DFT results

crystal; symmetry; case; theory; remark; result
Ca2Th4P5; P-3m1; (0001) surface; PET-MAD, on structures that it relaxed and DFT didn't; on (0001), nearest to Ca; "H2O dissociation barrier from the adsorbed state, with energies and relaxed structures from a machine-learned interatomic potential 0.15 eV; transition-state energy for H2O dissociation (MLIP energies and geometries) -0.63 eV"
Ce2O5S2Ti2; I4/mmm, no. 139; -; HSE06; -; highest Ce on-site moment magnitude within atom-centered spheres 0.95 μB
wurtzite AlN; P63mc; Ge on Al's site next to Zn on Al's site; HSE06; -; "total magnetization for charge state q = +1 1 μB; total magnetization for charge state q = 0 0 μB; total magnetization for charge state q = -2 0 μB"
B6Be4O12S; I-43m, no. 217; -; r²SCAN; -; r2SCAN gap without SOC 8.24 eV
2H-AgCoO2; -; substitutional nickel impurity at the cobalt site (Ni_Co); r2SCAN with HSE06 band edges; -; spectral width of the emission at T = 300 K (e⁻ capture, initial q = +1) 0.31 eV
Al5Pd3Y2; Ibam, no. 72; -; r²SCAN; -; "4d-projected local density of states at the Fermi level per eV per yttrium atom 0.65; 4d-projected local density of states at the Fermi level per eV per palladium atom 0.21; 3p-projected local density of states at the Fermi level per eV per aluminum atom 0.32"
HgMgP4Si2; I-4, no. 82; substitutional lithium impurity at the mercury site (Li_Hg); HSE06; -; "acceptor level (-/0) above Ev 0.04 eV; acceptor level (-/0) below Ec 2.15 eV"
Hf3Se3Te5Zr; P3m1, no. 156; at p = 3 GPa; optPBE-vdW; -; DOS within ~0.4 eV of EF 0.272 states/eV per atom
(010) CsI5Tl4 surface; Immm, no. 71; slab thickness = 10.6 Å; LDA; -; computed energy band gap 2.60 eV
Ag7Ir; Fm-3m, no. 225; +3% isotropic strain within the (001) plane; PBEsol; -; lowest zone-center optical phonon frequency (negative if imaginary) 61.36 1/cm
CdSb2; P-3m1; -; r2SCAN+D4; -; "calculated density 7.10 g/cm3; energy relative to the most stable decomposition products 115 meV per atom; DOS at EF 0.41 per eV per atom"
Al2BiS4; P4/nnc, no. 126; vacant sulfur site (Va_S), in the growth environment that most promotes this defect; r2SCAN with HSE06 band edges; -; defect formation energy at mid-gap 2.48 eV
Cd2S3Zn; Pmn2_1, no. 31; neutral antisite zinc on the cadmium sublattice (Zn_Cd) (site 2 of 2), 24 atoms/cell; HSE06; -; "computed maximum gap around the Fermi energy 2.182 eV; computed electronic gap between occupied and empty levels 2.182 eV"
Si; -; substitutional germanium paired with oxygen at an interstitial site (Ge_Si–O_i); HSE06; shallow levels aren't counted; charge state with the lowest formation energy at every EF in the gap 0 e
In (110) (I4/mmm) on CaO (100) (Fm-3m); -; -; r2SCAN+rVV10 with HSE06 band edges; this method failed a lab check: a barrier's change between two metals on one substrate; "Schottky barrier Φn 2.04 eV; Schottky barrier Φp 3.27 eV"
In2Pd3Y; P-3m1, no. 164; -; r²SCAN; -; "unscreened free-carrier plasma energy ħω_p 5.04 eV; lowest principal unscreened plasma frequency 4.06 eV; lowest bulk plasmon energy 12.03 eV; plasmonic quality factor −ε1/ε2 at 633 nm 0.76; solar absorptance at zero transmittance 36 %; VLT (10 nm film) 47 %"